Simulation summary

- monoclinic Cs₄F₅Rb (C2/m): PET-MAD-S 1.6 (machine-learned potential) volume of the unit cell 523.8 Å³, number of atoms in the cell 20, volume per atom 26.19 Å³
- hexagonal octalithium stannate (P6₃cm): rigid-ion Morse (force field) volume of the unit cell 303.0 Å³, number of formula units Z 2
- rhombohedral In₂SSe (R3m): optB88-vdW volume of the unit cell (hexagonal axes) 346.0 Å³, number of formula units Z 3, volume per atom 28.83 Å³
- orthorhombic AlCr₃S₆ (Pna2₁): r2SCAN volume of the unit cell 719.2 Å³, number of atoms in the cell 40
- orthorhombic BaIn₂Sb₄ (Pnma): r2SCAN volume of the unit cell 933.8 Å³, number of atoms in the cell 28, volume per atom 33.35 Å³
- tetragonal BaCa₂La (P4/mmm): r2SCAN volume of the unit cell 186.4 Å³, number of atoms in the cell 4
- tetragonal O₆PbSrTi₂ (P4/mmm): PBE volume of the unit cell (10 atoms) 123.4 Å³
- Heusler Ga₂IrLi: LDA volume of the unit cell (Z = 4) 211.3 Å³, volume per atom 13.21 Å³